Computed values

- amorphous Ag20Ge12Si11S57: r2SCAN+rVV10 (remark: a learned potential made the glass; this method failed its lab check; its conductivities tend to be low) Allen-Feldman thermal conductivity at 300 K 0.225 W/(m K), thermal diffusivity at 300 K 0.136 mm²/s
- Nb0.5La0.35Hf0.15O2.075 glass: r2SCAN+rVV10 (remark: a learned potential made the glass; this method failed its lab check; its conductivities tend to be low) Allen-Feldman thermal conductivity at 300 K 0.731 W/(m K), thermal diffusivity at 300 K 0.324 mm²/s
- an amorphous solid of 20.0% Li2O, 80.0% GeO2 by moles: r2SCAN+rVV10 (remark: a learned potential made the glass; this method failed its lab check; its conductivities tend to be low) Allen-Feldman thermal conductivity at 300 K 0.746 W/(m K), thermal diffusivity at 300 K 0.318 mm²/s
- SiAlOxNy glass (Si:Al = 76:24, O:N = 95:5): r2SCAN+rVV10 (remark: a learned potential made the glass; this method failed its lab check; its conductivities tend to be low) Allen-Feldman thermal conductivity at 300 K 0.948 W/(m K), thermal diffusivity at 300 K 0.535 mm²/s
- amorphous Si91B9 oxide: r2SCAN+rVV10 (remark: a learned potential made the glass; the cells have voids; this method failed its lab check; its conductivities tend to be low) Allen-Feldman thermal conductivity at 300 K 0.920 W/(m K), thermal diffusivity at 300 K 0.569 mm²/s
- Ga0.08Sb0.48Te0.44 glass: r2SCAN+rVV10 (remark: a learned potential made the glass; this method failed its lab check; its conductivities tend to be low) Allen-Feldman thermal conductivity at 300 K 0.151 W/(m K), thermal diffusivity at 300 K 0.127 mm²/s
- amorphous Si42N32H26 at 2.024 g/cm³: r2SCAN+rVV10 (remark: a learned potential made the glass; this method failed its lab check; its conductivities tend to be low) Allen-Feldman thermal conductivity at 300 K 0.627 W/(m K), thermal diffusivity at 300 K 0.380 mm²/s
- amorphous Si23Se77: r2SCAN+rVV10 (remark: a learned potential made the glass; this method failed its lab check; its conductivities tend to be low) Allen-Feldman thermal conductivity at 300 K 0.139 W/(m K), thermal diffusivity at 300 K 0.116 mm²/s
- amorphous C42B33H25 at 2.004 g/cm³: r2SCAN+rVV10 (remark: a learned potential made the glass; this method failed its lab check; its conductivities tend to be low) Allen-Feldman thermal conductivity at 300 K 1.28 W/(m K), thermal diffusivity at 300 K 0.603 mm²/s
- As0.22Te0.66Se0.12 glass: r2SCAN+rVV10 (remark: a learned potential made the glass; this method failed its lab check; its conductivities tend to be low) Allen-Feldman thermal conductivity at 300 K 0.138 W/(m K), thermal diffusivity at 300 K 0.116 mm²/s
- Ge0.3Sb0.33S0.37 glass: r2SCAN+rVV10 (remark: a learned potential made the glass; this method failed its lab check; its conductivities tend to be low) Allen-Feldman thermal conductivity at 300 K 0.181 W/(m K), thermal diffusivity at 300 K 0.125 mm²/s
- Hf0.94Mg0.06O1.94 glass: r2SCAN+rVV10 (remark: a learned potential made the glass; this method failed its lab check; its conductivities tend to be low) Allen-Feldman thermal conductivity at 300 K 0.841 W/(m K), thermal diffusivity at 300 K 0.327 mm²/s
- SiAlOxNy glass (Si:Al = 58:42, O:N = 45:55): r2SCAN+rVV10 (remark: a learned potential made the glass; this method failed its lab check; its conductivities tend to be low) Allen-Feldman thermal conductivity at 300 K 1.30 W/(m K), thermal diffusivity at 300 K 0.607 mm²/s
- Ga0.51Si0.3W0.19O1.935 glass: r2SCAN+rVV10 (remark: a learned potential made the glass; this method failed its lab check; its conductivities tend to be low) Allen-Feldman thermal conductivity at 300 K 0.546 W/(m K), thermal diffusivity at 300 K 0.276 mm²/s